| Compound | Symmetry | Theory | ΔEf [eV/atom] |
|---|---|---|---|
| cubic KSbKr2F6 | Fm-3m | r²SCAN | -2.21 |
| triclinic KMo2S4 | P-1 | r²SCAN | -1.07 |